Task: estimate the r²SCAN+U result for Va_Te[0] in YCrTeO6 (P-31c, no. 163) (Te-rich).
Answer: unrelaxed formation energy 12.63 eV and change of net moment 2 μB

Q: What does r2SCAN give for Va_O[0] in yttrium aluminum monoclinic (P21/c, no. 14) (site 4e at 0.32 0.72 0.38, O-rich)?
A: The unrelaxed formation energy is 6.76 eV and the change of net moment is 0.0 μB.

Q: What does r2SCAN give for a neutral Mo vacancy in La2MoO6 (I41/acd) (Mo-rich)?
A: The unrelaxed formation energy is 17.41 eV and the change of net moment is 2 μB.

Task: estimate the r2SCAN result for a neutral In vacancy in Sr3Pt2In2 (Pbcm) (site 4d at 0.36 0.9 0.25, In-rich).
Answer: unrelaxed formation energy 1.89 eV and change of net moment 0.0 μB

Q: What does r²SCAN+rVV10 give for Va_Mg[0] in MgHg2Cd2Se5 (I-4m2, no. 119) (Mg-rich)?
A: The unrelaxed formation energy is 5.36 eV.

Task: estimate the r2SCAN result for a neutral Ni vacancy in Ca3Ni4Ga4 (I-43m) (Ni-rich) (remark: ends as Ga on Ni's site beside a vacancy of Ga).
Answer: unrelaxed formation energy 1.67 eV and change of net moment 0.0 μB

Task: estimate the r2SCAN result for Va_Cu[0] in CaCuIn2 (Cmcm, no. 63) (Cu-rich).
Answer: unrelaxed formation energy 0.67 eV and change of net moment 0.0 μB

Task: estimate the r²SCAN+rVV10 result for Va_S[0] in BiIn3S6 (P21/m, no. 11) (site 2e at 0.15 0.25 0.11, S-rich).
Answer: unrelaxed formation energy 3.17 eV and change of net moment 0.0 μB

Q: What does r2SCAN give for Va_O[0] in beta-barium tetraborate (site 8d at 0.11 0.61 0.87, O-rich)?
A: The unrelaxed formation energy is 6.97 eV and the change of net moment is 0.0 μB.

Q: What does r2SCAN give for Va_O[0] in PdIrTeO6 (P-31c, no. 163) (O-rich)?
A: The unrelaxed formation energy is 3.05 eV and the change of net moment is 0.0 μB.

Q: What does r2SCAN give for Va_Se[0] in Ag2Cr2TiSe6 (P-31m, no. 162) (Se-rich)?
A: The unrelaxed formation energy is 2.78 eV.

Task: estimate the r2SCAN result for Va_S[0] in Bi2Cu2O2SeS (P4mm, no. 99) (S-rich).
Answer: unrelaxed formation energy 3.03 eV and change of net moment 0.0 μB

Q: What does r2SCAN give for Va_Ir[0] in CaBe2Ge2-type LaIr2Si2 (site 2c at 0.25 0.25 0.63, Ir-rich)?
A: The unrelaxed formation energy is 2.78 eV and the change of net moment is 0.0 μB.

Task: estimate the r2SCAN result for Va_Mg[0] in La2ScMgO (P4/mmm, no. 123) (Mg-rich).
Answer: unrelaxed formation energy 1.79 eV and change of net moment 0.0 μB

Q: What does r2SCAN give for Va_Ba[0] in BaSiN2 (Cmce, no. 64) (Ba-rich)?
A: The unrelaxed formation energy is 6.69 eV and the change of net moment is 0.0 μB.

Q: What does r2SCAN give for Va_Li[0] in LiNb10O18 (P21/c, no. 14) (Li-rich) (remark: Another defect let the crystal relax to a form that is 18 meV per atom lower, so the crystal is unstable at 0 K, and these numbers are for the undistorted form)?
A: The unrelaxed formation energy is 1.25 eV and the change of net moment is 0.0 μB.

Q: What does r2SCAN give for Va_Cu[0] in Cu8Ge (I4/mmm, no. 139) (site 8h at 0.33 0.33 0, Cu-rich)?
A: The unrelaxed formation energy is 0.79 eV and the change of net moment is 0.0 μB.

Task: estimate the r2SCAN result for Va_Ba[0] in α-BaZn2As2 (Pnma, no. 62) (Ba-rich).
Answer: unrelaxed formation energy 4.05 eV and change of net moment 0.0 μB

Task: estimate the r2SCAN result for Va_Cu[0] in α-BaCu2Se2 (site 4c at 0.08 0.25 0.46, Cu-rich).
Answer: unrelaxed formation energy -0.12 eV

Task: estimate the r2SCAN result for Va_Sn[0] in MgRuSn4 (I4/mcm, no. 140) (Sn-rich).
Answer: unrelaxed formation energy 1.62 eV

Q: What does r2SCAN give for Va_Zr[0] in Zr5CoPb3 (P63/mcm, no. 193) (site 4d at 1/3 2/3 0, Zr-rich)?
A: The unrelaxed formation energy is 1.73 eV and the change of net moment is 0.1 μB.

Q: What does r2SCAN give for Va_S[0] in Zn4TeSe2S (I-42m, no. 121) (S-rich)?
A: The unrelaxed formation energy is 4.48 eV and the change of net moment is 0.0 μB.

Task: estimate the r2SCAN result for Va_F[0] in CaMgZnF6 (P-31c, no. 163) (F-rich).
Answer: unrelaxed formation energy 6.58 eV and change of net moment 1 μB

Task: estimate the r2SCAN result for a neutral La vacancy in LaZnSn (P63/mmc) (site 2b at 0 0 0.25, La-rich).
Answer: unrelaxed formation energy 4.32 eV